Calculated properties

formula; symmetry; functional; remark; result
Ba2CePaO6; No. 225; r2SCAN; -; "mean Bader charge (Ba) 1.60 e; mean Bader charge (Ce) 2.08 e; mean Bader charge (Pa) 2.88 e; mean Bader charge (O) -1.36 e"
Fm-3m KCl(100) on Pnma LaAsTe(101); -; r2SCAN+rVV10; -; "work of separation 0.39 J/m²; shortest distance across 2.94 Å; interface dipole -0.76 eV"
MnAu14Zn; No. 38; r2SCAN; -; volume 17.2 Å³/atom
Nb6RhSn; No. 200; r2SCAN; -; "absorption of a small sphere in water (400 to 700 nm) 11 μm²/μm³; absorption of a small sphere in water (700 to 1350 nm) 2.5 μm²/μm³"
PuSn2; Cmmm; HSE06; doubtful: it relaxed to a cell whose proportions differ from the given one's by over 8%; "density of states within about 0.4 eV of the Fermi level 0.538 states/eV per atom; largest spin moment on one atom 5.147 μB"
C9H7BN10; No. 2; r2SCAN+rVV10; -; "electron density of states mass 9.7 m_e; effective density of conduction states at 300 K 7.6e+20 per cm³; distance to the next conduction band 0.22 eV; hole mass 14 m_e; hole density of states mass 9.9 m_e; effective density of valence states at 300 K 7.9e+20 per cm³"
RhAu3Zn7; No. 63; r2SCAN; -; "reflectance (450 nm) 63 %; reflectance (550 nm) 66 %; reflectance (633 nm) 71 %; reflectance (650 nm) 72 %"
full-Heusler Ni2HfSn; No. 225; PBEsol with spin–orbit coupling; -; resistivity at 300 K 39.0 μΩ cm
bcc Nb(100)/HfO2(010) [Pbca] junction; -; r2SCAN+rVV10; this method failed a lab check: work of separation; work of separation 2.66 J/m²
SrTbAuTe3; No. 63; HSE06; 4f levels left out; calculated band gap 1.19 eV
Sc8CO4N3; No. 166; r2SCAN; -; "field gradient Vzz (C) 0.19 ×10²¹ V/m²; field gradient's asymmetry (C) 0.00; field gradient Vzz (N) 0.56 ×10²¹ V/m²; field gradient's asymmetry (N) 0.76; quadrupole coupling size (N) 0.279 MHz; highest NQR line (N) 0.262 MHz"
MgGa2SiAs4; I-42m; HSEsol; -; magnetic moment 0.00 μB/atom